Calculated properties

r²SCAN run on Ba-Ni-Sn compound BaNi₂Sn₂ in P4/nmm finished: interband ε2 (3 eV) = 6.9, interband ε2 (5 eV) = 6.0
r²SCAN run on barium gold gallium germanide BaAuGa₂Ge in I4mm finished: interband ε2 (0.5 eV) = 47, interband ε2 (0.75 eV) = 39, interband ε2 (1 eV) = 22, interband ε2 (1.25 eV) = 18, interband ε2 (1.5 eV) = 13, interband ε2 (2 eV) = 25
r²SCAN run on Mg-Pd-In compound Mg₅Pd₆In in Immm finished: interband ε2 (0.5 eV) = 66, interband ε2 (0.75 eV) = 20, interband ε2 (1 eV) = 9.2, interband ε2 (1.25 eV) = 5.5, interband ε2 (1.5 eV) = 4.4, interband ε2 (2 eV) = 6.0
r²SCAN run on Sc5RhPd2 in Pbam finished: interband ε2 (3 eV) = 11, interband ε2 (5 eV) = 8.6
r²SCAN run on CaNiSiN in P4/nmm finished: interband ε2 (0.5 eV) = 1.6, interband ε2 (0.75 eV) = 9.0, interband ε2 (1 eV) = 12, interband ε2 (1.25 eV) = 9.2, interband ε2 (1.5 eV) = 4.6, interband ε2 (2 eV) = 5.8
r²SCAN run on Zr-Pd-Cu-Ga compound ZrPdCuGa in F-43m finished: interband ε2 (3 eV) = 11, interband ε2 (5 eV) = 15
r²SCAN run on HfGeTe in P4/nmm finished: interband ε2 (3 eV) = 14, interband ε2 (5 eV) = 15
r2SCAN+rVV10 run on Pt₂Te₂Se in R-3m finished: interband ε2 (3 eV) = 12, interband ε2 (5 eV) = 7.0
r²SCAN run on Sr-Ca-Mg compound SrCa₅Mg₄ in P4/mmm finished: interband ε2 (3 eV) = 4.7, interband ε2 (5 eV) = 2.1
r²SCAN run on Zr-Ti-Ni-Zn compound Zr₂Ti₅Ni₂Zn in P4/mbm finished: interband ε2 (3 eV) = 14, interband ε2 (5 eV) = 7.1
r²SCAN run on La3Ga2Si2 in C2/m finished: interband ε2 (3 eV) = 16, interband ε2 (5 eV) = 9.4
r²SCAN run on calcium platinum gold boride CaPt₃AuB in P6/mmm finished: interband ε2 (3 eV) = 9.9, interband ε2 (5 eV) = 5.6
r²SCAN run on Ru-Pd-Al compound Ru₃PdAl₄ in Pmmm finished: interband ε2 (3 eV) = 13, interband ε2 (5 eV) = 5.8
r²SCAN run on Ca2Ga5Al3 in P-4m2 finished: interband ε2 (3 eV) = 26, interband ε2 (5 eV) = 4.8
r²SCAN run on Sr-Pt-Zn-Al compound Sr₂PtZn₃Al₄ in P-4m2 finished: interband ε2 (3 eV) = 9.9, interband ε2 (5 eV) = 5.0
r²SCAN run on magnesium rhodium tin phosphide Mg₂Rh₅SnP₂ in P4/mbm finished: interband ε2 (3 eV) = 12, interband ε2 (5 eV) = 8.3
r²SCAN run on Ca-Ag-Au compound CaAg₂Au₁₀ in Fmmm finished: interband ε2 (3 eV) = 7.4, interband ε2 (5 eV) = 5.0
r²SCAN run on rhodium palladium tin boride Rh₄Pd₂Sn₂B in I4/mmm finished: interband ε2 (3 eV) = 14, interband ε2 (5 eV) = 8.7
r²SCAN run on ScZr2Ru in Imm2 finished: interband ε2 (3 eV) = 15, interband ε2 (5 eV) = 10
r²SCAN run on gallium germanide Ga₃Ge in I4/mmm finished: interband ε2 (3 eV) = 7.9, interband ε2 (5 eV) = 1.7
r²SCAN run on Ca-Pd compound Ca₂Pd in I4/mcm finished: interband ε2 (0.5 eV) = 71, interband ε2 (0.75 eV) = 45, interband ε2 (1 eV) = 40, interband ε2 (1.25 eV) = 22, interband ε2 (1.5 eV) = 12, interband ε2 (2 eV) = 4.8
r²SCAN run on Hf-Zr-Al compound HfZr₆Al in P4/mmm finished: interband ε2 (0.5 eV) = 97, interband ε2 (0.75 eV) = 72, interband ε2 (1 eV) = 50, interband ε2 (1.25 eV) = 35, interband ε2 (1.5 eV) = 32, interband ε2 (2 eV) = 23
r²SCAN run on Sr2IrInN in P4/mmm finished: interband ε2 (3 eV) = 6.4, interband ε2 (5 eV) = 4.3
r²SCAN run on Sr-Pd-Zn-Ga compound SrPdZnGa in R3m finished: interband ε2 (0.5 eV) = 29, interband ε2 (0.75 eV) = 34, interband ε2 (1 eV) = 48, interband ε2 (1.25 eV) = 22, interband ε2 (1.5 eV) = 14, interband ε2 (2 eV) = 7.4
r²SCAN run on SrMgGa2Al in I-4m2 finished: interband ε2 (0.5 eV) = 12, interband ε2 (0.75 eV) = 18, interband ε2 (1 eV) = 19, interband ε2 (1.25 eV) = 23, interband ε2 (1.5 eV) = 24, interband ε2 (2 eV) = 26
r²SCAN run on Lu-Zn compound LuZn₁₂ in I4/mmm finished: interband ε2 (0.5 eV) = 63, interband ε2 (0.75 eV) = 56, interband ε2 (1 eV) = 52, interband ε2 (1.25 eV) = 34, interband ε2 (1.5 eV) = 31, interband ε2 (2 eV) = 35
r2SCAN+rVV10 run on yttrium telluride YTe₂ in Immm finished: interband ε2 (3 eV) = 5.3, interband ε2 (5 eV) = 10
r²SCAN run on Pt-Ag-Zn compound Pt₉AgZn₂ in P4/mmm finished: interband ε2 (3 eV) = 11, interband ε2 (5 eV) = 4.6
r²SCAN run on Sc-V-Al compound ScV₂Al₄ in I4/mmm finished: interband ε2 (3 eV) = 13, interband ε2 (5 eV) = 11
r2SCAN+rVV10 run on Sn₆As₂Te₃Se in C2/m finished: interband ε2 (3 eV) = 16, interband ε2 (5 eV) = 3.1
r²SCAN run on TaPd2Au2 in C2/m finished: interband ε2 (0.5 eV) = 16, interband ε2 (0.75 eV) = 19, interband ε2 (1 eV) = 21, interband ε2 (1.25 eV) = 31, interband ε2 (1.5 eV) = 34, interband ε2 (2 eV) = 26
r²SCAN run on Ca3NiAu in C2/m finished: interband ε2 (0.5 eV) = 73, interband ε2 (0.75 eV) = 46, interband ε2 (1 eV) = 33, interband ε2 (1.25 eV) = 22, interband ε2 (1.5 eV) = 16, interband ε2 (2 eV) = 8.9